DFT results

formula; symmetry; theory; result
tetragonal HfSiO4(100) covered by TiO2(110) (P4_2/mnm); -; r2SCAN+rVV10; "ideal work of separation 0.77 J/m²; shortest interatomic distance across the interface 2.08 Å; interface dipole Δ 0.48 eV"
FeCo2Al4; I4/mmm; DFT-r2SCAN; "450 nm reflectance 47 %; 550 nm reflectance 53 %; 633 nm reflectance 58 %; 650 nm reflectance 59 %"
C10H8Br2Fe; P2_1; r2SCAN+SOC; "spin splitting of the valence band 3 meV; energy separation of the spin-split conduction bands 8 meV; spin-splitting strength α in the conduction band 0.07 eV Å"
ZnIn2GeN4; Pc; DFT-r2SCAN; computed minimum direct band gap 0.82 eV